r²SCAN+rVV10 gives Ni1 Sc2 Se5 (space group #8) a volume of the conventional unit cell of 3090 Å³, a number of atoms in the cell of 144 and a volume per atom of 21.46 Å³.